Q: What does DFT-PBE give for spinel Na₂WO₄?
A: The volume of the unit cell is 789.0 Å³ and the number of atoms in the cell is 56.

Task: estimate the DFT (LDA) result for KAg₃ZrS₄ (space group #215).
Answer: volume of the unit cell 223.9 Å³, number of formula units Z 1 and volume per atom 24.87 Å³

Task: estimate the PET-MAD-S 1.6+D3(BJ) (machine-learned potential) result for In₃GaSe₃S (space group #156).
Answer: volume of the unit cell 218.8 Å³ and number of formula units Z 1

Task: estimate the DFT-r2SCAN result for Rb3ReO5 (space group P-1).
Answer: volume of the unit cell 769.7 Å³, number of atoms in the cell 36 and volume per atom 21.38 Å³

Task: estimate the DFT-r2SCAN result for CrIr₃Rh₂ (space group #38).
Answer: volume of the unit cell 163.6 Å³ and number of atoms in the cell 12

Task: estimate the SevenNet-0 (machine-learned potential) result for YCuInGa₄ (space group #123).
Answer: volume of the unit cell (7 atoms) 135.1 Å³

Task: estimate the DFT-r2SCAN result for Na₂HgS₂ (space group #139).
Answer: volume of the unit cell 361.2 Å³ and number of formula units Z 2

Task: estimate the DFT-r2SCAN result for SrY₂Zr₆N₉ (space group #164).
Answer: volume of the unit cell 234.9 Å³ and number of atoms in the cell 18

Task: estimate the r²SCAN+rVV10 result for Be₂SnSiP₄ (space group #82).
Answer: volume of the unit cell 289.8 Å³ and number of formula units Z 2

Task: estimate the DFT-r2SCAN result for Ra2SrBr6 (space group P-62m).
Answer: volume of the unit cell 308.1 Å³, number of formula units Z 1 and volume per atom 34.23 Å³

Q: What does DFT (LDA) give for In₄Sb₃P (space group #215)?
A: The volume of the unit cell is 252.8 Å³ and the number of formula units Z is 1.

Task: estimate the DFT-PBEsol result for FePdS₂ (space group #187).
Answer: volume of the unit cell 58.68 Å³, number of formula units Z 1 and volume per atom 14.67 Å³